Simulation summary

formula; space group; case; theory; lowest Γ-point phonon frequency excluding acoustic modes (imaginary reported as negative) [cm-1]
TaPd; P4/nmm; +0.8% uniaxial strain along [100]; r2SCAN meta-GGA; 132.2